SrCaZnN2 [I4mm, No. 107] was studied in r²SCAN shifted to the HSE06 gap, where its refractive index at long wavelengths equals 2.37, its electronic permittivity equals 5.63, its refractive index at 589 nm equals 2.65, its birefringence at long wavelengths equals 0.519, its birefringence at 589 nm equals 0.829 and its onset of direct absorption at 1 per μm equals 2.40 eV.

K2YbI4 [I4/mmm, No. 139] was studied in r²SCAN+rVV10 shifted to the HSE06 gap, where its refractive index at long wavelengths equals 1.74, its electronic permittivity equals 3.03, its refractive index at 589 nm equals 1.79, its birefringence at long wavelengths equals 0.023, its birefringence at 589 nm equals 0.037 and its Abbe number equals 19.

TiRuOsGe [F-43m, No. 216] was studied in r²SCAN shifted to the HSE06 gap, where its refractive index at long wavelengths equals 4.70, its electronic permittivity equals 22.1, its refractive index at 589 nm equals 5.70, its onset of direct absorption at 1 per μm equals 1.28 eV, its theoretical onset above band gap equals 0.59 eV and its onset of direct absorption at 10 per μm equals 2.07 eV.

La2YbSnO6 [R-3] was studied in r²SCAN shifted to the HSE06 gap, where its refractive index at long wavelengths equals 2.31, its electronic permittivity equals 5.35, its refractive index at 589 nm equals 3.24, its birefringence at long wavelengths equals 0.056, its birefringence at 589 nm equals 0.377 and its onset of direct absorption at 1 per μm equals 1.55 eV.

C13H13AgN4O4S [P-1, No. 2] was studied in r²SCAN+rVV10 shifted to the HSE06 gap, where its refractive index at long wavelengths equals 1.85, its electronic permittivity equals 3.41, its refractive index at 589 nm equals 1.91, its birefringence at long wavelengths equals 0.448, its birefringence at 589 nm equals 0.515 and its Abbe number equals 19.

CsLiNd2Se4 [Cmcm, No. 63] was studied in r²SCAN+rVV10 shifted to the HSE06 gap, where its refractive index at long wavelengths equals 2.38, its electronic permittivity equals 5.68, its refractive index at 589 nm equals 2.57, its birefringence at long wavelengths equals 0.059, its birefringence at 589 nm equals 0.099 and its onset of direct absorption at 1 per μm equals 2.65 eV.

C7H11ClN2OS [C2, No. 5] was studied in r²SCAN+rVV10 shifted to the HSE06 gap, where its refractive index at long wavelengths equals 1.71, its electronic permittivity equals 2.91, its refractive index at 589 nm equals 1.74, its birefringence at long wavelengths equals 0.218, its birefringence at 589 nm equals 0.247 and its Abbe number equals 32.

Within r²SCAN+rVV10 shifted to the HSE06 gap, CdSiSb2 [I-42d, No. 122] is found to have a refractive index at long wavelengths of 3.69, an electronic permittivity of 13.6, a refractive index at 589 nm of 4.71, a birefringence at long wavelengths of 0.026, a birefringence at 589 nm of 0.820 and an onset of direct absorption at 1 per μm of 1.17 eV.

Within r²SCAN+rVV10 shifted to the HSE06 gap, K5AuBr4 [C2/m, No. 12] is found to have a refractive index at long wavelengths of 1.74, an electronic permittivity of 3.03, a refractive index at 589 nm of 1.80, a birefringence at long wavelengths of 0.014, a birefringence at 589 nm of 0.025 and a Abbe number of 17.

RbFe2PdCl8 [C2/m, No. 12] was studied in r²SCAN+U+rVV10 shifted to the HSE06 gap, where its refractive index at long wavelengths equals 2.06, its electronic permittivity equals 4.23, its birefringence at long wavelengths equals 0.391, its birefringence at 589 nm equals 1.939, its onset of direct absorption at 1 per μm equals 1.56 eV and its theoretical onset above band gap equals 0.03 eV.

Within r²SCAN+U shifted to the HSE06 gap, Rb2NiPdCl6 [Fm-3m, No. 225] is found to have a refractive index at long wavelengths of 2.04, an electronic permittivity of 4.16, a refractive index at 589 nm of 2.19, an onset of direct absorption at 1 per μm of 2.80 eV, a theoretical onset above band gap of 1.20 eV and an onset of direct absorption at 10 per μm of 3.17 eV.

YCrO3 [Pnma] was studied in r²SCAN+U shifted to the HSE06 gap, where its refractive index at long wavelengths equals 2.09, its electronic permittivity equals 4.39, its refractive index at 589 nm equals 2.14, its birefringence at long wavelengths equals 0.034, its birefringence at 589 nm equals 0.038 and its Abbe number equals 37.